Calculated properties

When BaSrMgSb2 (Cmc21) is calculated with r²SCAN+rVV10, the lattice vibrational entropy at 50 K is 36.0 J/(mol K), the lattice vibrational entropy at 100 K is 91.5 J/(mol K), the lattice vibrational entropy at 200 K is 166.0 J/(mol K), the lattice vibrational entropy at 298 K is 213.5 J/(mol K), the lattice vibrational entropy at 600 K is 299.0 J/(mol K) and the lattice vibrational entropy at 1000 K is 362.5 J/(mol K). We ran DFT-r2SCAN on CoRh4Pt5 (Pmmm) and found that its E_hull is 27 meV per atom, its cohesive energy (E_coh) is 5.53 eV atom⁻¹, its total DOS at the Fermi energy is 1.38 per eV per atom, its bare linear specific-heat coefficient γb is 32.5 mJ/(mol K²), its density ρ is 16.73 g/cm^3 and its E_form (SOC) is -0.046 eV atom⁻¹. When MgNi2P (Pnma) is calculated with DFT-r2SCAN, the lattice vibrational entropy at 50 K is 5.6 J/(mol K), the lattice vibrational entropy at 100 K is 26.0 J/(mol K), the lattice vibrational entropy at 200 K is 69.6 J/(mol K), the lattice vibrational entropy at 298 K is 103.2 J/(mol K), the lattice vibrational entropy at 600 K is 168.4 J/(mol K) and the lattice vibrational entropy at 1000 K is 218.4 J/(mol K). We ran PBEsol+DMFT on CuCN2 (R-3m) and found that its Sommerfeld constant is 4.148 mJ/(mol K²). When Mg2(SO3)(SO4) (P-1) is calculated with DFT-r2SCAN, the lattice vibrational entropy at 50 K is 15 J/(mol K), the lattice vibrational entropy at 100 K is 51 J/(mol K), the lattice vibrational entropy at 200 K is 124 J/(mol K), the lattice vibrational entropy at 298 K is 188 J/(mol K), the lattice vibrational entropy at 600 K is 337 J/(mol K) and the lattice vibrational entropy at 1000 K is 464 J/(mol K). When HfRhGe (P-62m) is calculated with PBEsol+DMFT, the Sommerfeld constant is 4.851 mJ/(mol K²). When non-crystalline Ti28.5Nb3Pb2O66.5 is calculated with r²SCAN+rVV10 (remark: a learned potential made the glass), the vibrational contribution to the entropy at 300 K is 2.16 k_B per atom and the energy of zero-point motion is 72.8 meV per atom. We ran DFT-r2SCAN on LiNiGa (P6_3/mmc) and found that its E_hull is 44 meV per atom, its cohesive energy (E_coh) is 3.33 eV atom⁻¹, its total DOS at the Fermi energy is 0.49 per eV per atom, its bare linear specific-heat coefficient γb is 3.48 mJ/(mol K²) and its density ρ is 6.00 g/cm^3.